formula  space group  case  functional  remark  result
AlN (aluminum nitride)  R3m, #160  -  r²SCAN  signs depend on the cell's orientation  piezoelectric strain coefficient (d15) 2.5 pC/N; piezoelectric strain coefficient (d22) -0.2 pC/N; piezoelectric strain coefficient (d31) 1.1 pC/N; piezoelectric strain coefficient (d33) -2.5 pC/N
Y2NiZn  Amm2  -  r²SCAN, quasi-harmonic to first order  -  mean linear thermal expansion at 300 K by r2SCAN 11.96 10⁻⁶/K; mean linear thermal expansion from 300 to 1000 K by r2SCAN 12.5 10⁻⁶/K; mean Grüneisen parameter at 300 K by r2SCAN 1.26; thermal pressure coefficient at 300 K by r2SCAN 2.38 MPa/K
Zn2GaSbN4  I-4  -  r²SCAN  -  energy of formation -0.16 eV/atom
MgCu2SiSe3Te  Cm, #8  -  GGA-PBEsol  -  lowest optical phonon at the zone centre (negative if imaginary) 48.09 cm⁻¹
ZrTaNb2Co2  Fmm2  -  r²SCAN  -  electrons per atom (filled shells, Co 3d) 7.9; band centre from the Fermi level (filled shells, Co 3d) -2.05 eV
La2Pt3AlSi4  P-4m2, #115  -  r²SCAN  -  elastic constant (C11) 219 GPa; elastic constant (C12) 79.9 GPa; elastic constant (C13) 111 GPa; elastic constant (C33) 211 GPa; elastic constant (C66) 48.9 GPa
LiPuF6  R-3  -  r²SCAN  -  magnetisation 0.32 T
AgGeSbO5  C2/c, #15  vanadium replacing antimony  r²SCAN with HSE06 band edges  -  transition level above valence band (0/-1) 1.77 eV